DFT results

Q: What does HSE give for PtCo4Ni3 (P3m1)?
A: The unit cell volume (8 atoms) is 99.23 Å³.

Q: What does MACE-MPA-0 (machine-learned potential) give for SrCaRuH<sub>6</sub> (F-43m)?
A: The unit cell volume (Z = 4) is 416.8 Å³ and the volume per atom is 11.58 Å³.

Task: estimate the r²SCAN result for NdMg<sub>12</sub> (I4/mmm).
Answer: unit cell volume 620.6 Å³ and number of atoms in the cell 26

Q: What does r2SCAN+rVV10 give for Ca<sub>4</sub>Sn<sub>3</sub>Te<sub>7</sub> (R-3m)?
A: The unit cell volume (hexagonal axes) is 1355 Å³ and the number of atoms in the cell is 42.

Q: What does rev-vdW-DF2 give for GaBNP (P3m1)?
A: The conventional cell volume (Z = 2) is 103.6 Å³ and the volume per atom is 12.95 Å³.

Task: estimate the r²SCAN result for RbHgAlF<sub>6</sub> (P312).
Answer: unit cell volume 157.9 Å³ and number of formula units Z 1

Task: estimate the r2SCAN+D3(BJ) result for Rb<sub>3</sub>WO<sub>3</sub>F<sub>3</sub> (R3).
Answer: unit-cell volume (hexagonal axes) 561.3 Å³, number of atoms in the cell 30 and volume per atom 18.71 Å³

Q: What does HSE give for cubic caesium cadmium chloride (Pm-3m)?
A: The unit cell volume is 147.8 Å³ and the number of atoms in the cell is 5.

Task: estimate the r2SCAN+rVV10 result for BaW<sub>2</sub>S<sub>7</sub> (C2).
Answer: unit cell volume (20 atoms) 659.4 Å³

Q: What does r²SCAN give for ZrNb<sub>2</sub>Co<sub>9</sub> (R-3m)?
A: The unit cell volume (hexagonal axes, 36 atoms) is 462.6 Å³.

Q: What does r2SCAN+rVV10 give for BaSr<sub>2</sub>AlP<sub>3</sub> (Cmce)?
A: The volume of the conventional unit cell is 1556 Å³ and the number of formula units Z is 8.

Q: What does r2SCAN+U give for Gd<sub>3</sub>Cu<sub>2</sub>Al<sub>3</sub>O<sub>12</sub> (Ia-3d)?
A: The unit cell volume (Z = 8) is 1826 Å³.

Q: What does r²SCAN give for TaWSi<sub>4</sub> (P4/mmm)?
A: The volume of the conventional unit cell (6 atoms) is 83.52 Å³.

Q: What does GGA-PBE give for MgZnAl<sub>4</sub>O<sub>8</sub> (Cm)?
A: The unit cell volume (28 atoms) is 281.4 Å³.

Task: estimate the PET-MAD-S 1.6 (machine-learned potential) result for MgSnGe2N4 (Cm).
Answer: unit cell volume 213.3 Å³ and number of atoms in the cell 16

Task: estimate the GGA-PBE result for GeNi2O4 (Fd-3m).
Answer: conventional cell volume (56 atoms) 575.0 Å³ and volume per atom 10.27 Å³

Task: estimate the LDA result for In<sub>2</sub>PSb (P3m1).
Answer: unit-cell volume 116.6 Å³, number of formula units Z 1 and volume per atom 29.15 Å³

Q: What does r2SCAN-L give for BaCu<sub>2</sub>O<sub>3</sub> (Cmmm)?
A: The conventional cell volume (12 atoms) is 180.4 Å³.

Task: estimate the BEEF-vdW result for Sn2S3Te (P3m1).
Answer: volume of the conventional unit cell 168.0 Å³ and number of formula units Z 1

Q: What does r²SCAN give for CdGa<sub>2</sub>SnAs<sub>4</sub> (I-4)?
A: The unit cell volume (Z = 2) is 405.9 Å³.

Task: estimate the r²SCAN result for Mo8P5 (Pm).
Answer: volume of the conventional unit cell 185.8 Å³ and number of atoms in the cell 13

Q: What does GGA-PBE give for Zr<sub>3</sub>N<sub>2</sub> (R-3c)?
A: The volume of the conventional unit cell (hexagonal axes, 30 atoms) is 436.0 Å³.

Task: estimate the r²SCAN result for PtAu<sub>2</sub> (P-3m1).
Answer: unit cell volume (Z = 1) 49.98 Å³

Q: What does r²SCAN give for Ga<sub>4</sub>P<sub>3</sub>As (R3m)?
A: The cell volume V (hexagonal axes) is 500.4 Å³ and the number of formula units Z is 3.